First-principles data

PbCrPuO6 in P-31c was studied in r2SCAN+U, where its E_hull equals 248 meV per atom and its volumetric mass density equals 7.66 g/cc.

Within r²SCAN, the beryllium zinc sulfide BeZn3S4 in P-43m, no. 215 is found to have a conduction-band effective mass of 0.25 m0.

Co2Zn3Si in Fd-3m was studied in r²SCAN, where its density of states at the Fermi energy equals 0.26 per eV per atom.

CoNiB in Fmmm was studied in r²SCAN, where its volumetric mass density equals 8.28 g/cc, its decomposition energy (negative if stable) equals 20 meV per atom, its crystal binding energy relative to isolated atoms equals 5.41 eV per atom and its Fermi-level density of states equals 0.54 per eV per atom.

Within r²SCAN, Ca5MgGa6 in Immm is found to have a Bader partial charge averaged over Ca sites of 1.30 e, a Bader partial charge averaged over Mg sites of 1.50 e and a Bader partial charge averaged over Ga sites of -1.33 e.

Within PBEsol, Mg3HgS4 in P-43m (+2% biaxial strain in the (110) plane) (remark: without LO-TO splitting) is found to have a highest phonon wavenumber at q = 0 (without LO–TO splitting) of 333 cm⁻¹.

Within r²SCAN, the (111) facet of nickel beryllium silicide Ni2BeSi in Fm-3m, no. 225 (spin-paired calculation) is found to have a surface formation energy of 1.98 J/m^2.

Ga4AlP2N2Sb in Imm2, no. 44 was studied in LDA, where its density of states N(E) averaged over approximately E_F ± 0.4 eV equals 0.089 states/eV per atom.